[r2SCAN+rVV10 with HSE06 band edges] orthorhombic LaAsTe(001) covered by tetragonal AgAlSe2(110): valence band offset (AgAlSe2 relative to LaAsTe) = -1.12 eV, conduction band offset (AgAlSe2 relative to LaAsTe) = 0.74 eV